{"formula": "Na16Pt7GeH16F64", "sg": "C2/m", "xc": "DFT-r2SCAN", "unit-cell volume (Z = 2) [Å³]": 2357}
{"formula": "Ta6SeS", "sg": "Pm-3", "xc": "SevenNet-l3i5 (machine-learned potential)", "unit cell volume [Å³]": 136.0, "number of formula units Z": 1, "volume per atom [Å³]": 16.99}
{"formula": "NdSiO", "sg": "C2/m", "xc": "DFT-r2SCAN", "remark": "not the ground state", "unit cell volume (12 atoms) [Å³]": 226.1}
{"formula": "LiGaSnS4", "sg": "I-4", "xc": "r2SCAN+rVV10", "unit cell volume (14 atoms) [Å³]": 316.5}
{"formula": "BiP3", "sg": "R3", "xc": "DFT-r2SCAN", "cell volume (hexagonal axes, Z = 3) [Å³]": 293.0}
{"formula": "MgCd2S2Se", "sg": "I-4m2", "xc": "PET-MAD-S 1.6 (machine-learned potential)", "unit cell volume [Å³]": 305.9, "number of atoms in the cell": 12}
{"formula": "MgHfRuPt", "sg": "F-43m", "xc": "rSCAN", "volume of the conventional unit cell (16 atoms) [Å³]": 259.1, "volume per atom [Å³]": 16.20}
{"formula": "Rb2Pt3S4", "sg": "Fmmm", "xc": "PET-OMat-S (machine-learned potential)", "unit cell volume (Z = 4) [Å³]": 956.4}
{"formula": "rutile VO2", "sg": "P42/mnm", "xc": "DFT (LDA)", "unit cell volume (6 atoms) [Å³]": 55.97}
{"formula": "Sr2La2CuMnO8", "sg": "C2/m", "xc": "r2SCAN+U", "cell volume [Å³]": 741.4, "number of formula units Z": 4, "volume per atom [Å³]": 13.24}
{"formula": "InGaO3", "sg": "Cm", "xc": "DFT (LDA)", "unit cell volume [Å³]": 235.4, "number of formula units Z": 4, "volume per atom [Å³]": 11.77}
{"formula": "Y2O2(O2)", "sg": "C2/m", "xc": "DFT-r2SCAN", "volume of the unit cell (12 atoms) [Å³]": 154.4}
{"formula": "OsIr2ZnGa2Ge2", "sg": "Pnn2", "xc": "DFT-r2SCAN", "unit cell volume (32 atoms) [Å³]": 480.6}
{"formula": "Co2MnAl4", "sg": "I4mm", "xc": "HSE03", "remark": "not the ground state; doubtful", "volume of the unit cell (Z = 2) [Å³]": 177.7}
{"formula": "CaRhSi2", "sg": "Cmcm", "xc": "DFT-r2SCAN", "unit cell volume (16 atoms) [Å³]": 290.2}
{"formula": "Mo2Rh4CoNi", "sg": "Ima2", "xc": "DFT-PBEsol", "unit cell volume (Z = 4) [Å³]": 417.9, "volume per atom [Å³]": 13.06}
{"formula": "Gd3TiO6", "sg": "R3", "xc": "r2SCAN+U", "cell volume V (hexagonal axes) [Å³]": 417.0, "number of atoms in the cell": 30, "volume per atom [Å³]": 13.90}
{"formula": "ordered Al0.25Ga0.75P", "sg": "P-43m", "xc": "DFT (LDA)", "cell volume (8 atoms) [Å³]": 160.6}
{"formula": "Tl2NaRhF6", "sg": "Fm-3m", "xc": "DFT-PBEsol", "unit cell volume (40 atoms) [Å³]": 607.9}
{"formula": "Zr5GaGe3", "sg": "P63/mcm", "xc": "DFT-r2SCAN", "unit cell volume [Å³]": 342.2, "number of formula units Z": 2}
{"formula": "InBr", "sg": "Cmcm", "xc": "PET-OMat-S (machine-learned potential)", "unit cell volume (Z = 4) [Å³]": 272.9}
{"formula": "NaNbSe2", "sg": "P63/mmc", "xc": "WC", "unit cell volume [Å³]": 163.0, "number of formula units Z": 2}
{"formula": "Rb2ScCuP2", "sg": "P-4m2", "xc": "r2SCAN+rVV10", "cell volume V [Å³]": 147.9, "number of atoms in the cell": 6}
{"formula": "Ba4CoNi3Ga8", "sg": "Cm", "xc": "SevenNet-l3i5 (machine-learned potential)", "unit cell volume (32 atoms) [Å³]": 723.2, "volume per atom [Å³]": 22.60}
{"formula": "Y2Mn2Ga2B", "sg": "C2/m", "xc": "DFT-r2SCAN", "conventional cell volume [Å³]": 233.1, "number of atoms in the cell": 14}
{"formula": "Y5Bi4Te5", "sg": "I4/mmm", "xc": "r2SCAN+rVV10", "unit cell volume (Z = 2) [Å³]": 848.7}
{"formula": "CuCdBe2AlTe5", "sg": "P1", "xc": "r2SCAN+rVV10", "volume of the unit cell [Å³]": 263.5, "number of formula units Z": 1, "volume per atom [Å³]": 26.35}
{"formula": "Tl3MnCr2S6", "sg": "C2/m", "xc": "DFT-r2SCAN", "unit cell volume (24 atoms) [Å³]": 500.2, "volume per atom [Å³]": 20.84}
{"formula": "InAlPSb", "sg": "P21/m", "xc": "DFT-HSE06", "cell volume [Å³]": 181.9, "number of atoms in the cell": 8, "volume per atom [Å³]": 22.74}
{"formula": "YB", "sg": "Cmcm", "xc": "DFT-PBEsol", "cell volume V [Å³]": 142.2, "number of formula units Z": 4}
{"formula": "MgAgAs-type ErPdSb", "xc": "B3LYP", "unit cell volume [Å³]": 289.1, "number of atoms in the cell": 12}
{"formula": "Ti2NbAl9", "sg": "P-3m1", "xc": "DFT-PBEsol", "cell volume V [Å³]": 185.7, "number of formula units Z": 1, "volume per atom [Å³]": 15.47}